Calculated properties

According to HSE06 without dispersion (on r2SCAN+D4's structures), 1T-PtTe₂ (scheme: MBD-FI, parts: layers) has an exfoliation energy in HSE06 without a dispersion term of 3.2 meV/Å².